We ran r2SCAN meta-GGA on hexagonal La5Au3 in P63/mcm, #193 and found that its maximum ρλ over the transport axes is 31.6 ×10⁻¹⁶ Ω m².
We ran r2SCAN meta-GGA on orthorhombic HfZrNi in Fmmm, #69 and found that its maximum ρλ over the transport axes is 21.3 ×10⁻¹⁶ Ω m².